First-principles data

We ran PBE+U on rutile manganese(II) fluoride (remark: not the ground state) and found that its total magnetization is 5.00 μB per formula unit. When SrCa₃N₂F₂ (Pmmn, #59) is calculated with HSE06, the total spin moment per formula unit is 0.00 μB. We ran r2SCAN on KAsP₂O₈ (P-3, #147) and found that its total magnetization is 0.00 μB per formula unit. When CsMgAuSe₂ (Cmme, #67) is calculated with r2SCAN, the magnetic moment per formula unit is 0.00 μB.